Computed values

Formula; Space group; System; Method; Result
zinc-blende InP; F-43m; Si on P's site; the study of a defect (r²SCAN+rVV10, along one configuration coordinate); room-temperature spectral width of the acceptor emission 0.16 eV
AgCdBeAlS₄; I-4, No. 82; Pd_Ag; the study of a defect (r²SCAN+rVV10, along one configuration coordinate); "room-temperature spectral width of the acceptor emission 0.36 eV; defect Huang-Rhys factor S 13.3"